DFT results

Sr2Ga2O5 (Pbca)
functional: Boltzmann equation in r²SCAN
share of the lattice thermal conductivity that is tunnelling between modes at 300 K by the Boltzmann equation in r2SCAN: 24.04 %
mean width of the phonons, as a share of their frequency, in r2SCAN at 300 K: 3.1 %

Pr3OsO7 (Cmcm)
functional: r²SCAN
remark: 4f levels left out
energy above hull: 0.0 meV/atom
density: 7.63 g/cm³
net moment without 4f moments: 0.00 μB per formula unit
formation energy with spin-orbit coupling: -2.878 eV/atom

bromellite (BeO)
functional: vdW-DF-cx
isotropic shear modulus: 153 GPa
isotropic Young's modulus: 369 GPa
isotropic Poisson's ratio: 0.203
elastic constant C11: 425 GPa
elastic constant C12: 116 GPa
elastic constant C13: 79.9 GPa
experimental value: shear modulus = 161.8 GPa (polycrystal, 298 K), Young's modulus = 380 GPa (ceramic, 298 K), Poisson's ratio = 0.26 (ceramic), C11 = 470 GPa (bromellite, 298 K), C12 = 126.5 GPa (wurtzite, 298 K, ultrasonic), C13 = 88 GPa (bromellite)

chalcopyrite AgGaSe2, gallium vacancy, optimal growth conditions for forming the defect
functional: r²SCAN+rVV10 with HSE06 band edges
remark: further charges may be stable
formation energy with Fermi level in mid gap: 1.68 eV